{"compound": "RbLiMnTe₂", "space_group": "I4̄m2", "method": "r2SCAN+rVV10", "electron DOS effective mass [m₀]": 3.4, "effective conduction band density of states (300 K) [cm⁻³]": 1.6e+20, "energy distance to the next-lowest conduction band with the same spin orientation [eV]": 0.02, "mh* [m₀]": 0.79, "mh* (DOS) [m₀]": 0.87, "effective valence band density of states (300 K) [cm⁻³]": 2e+19}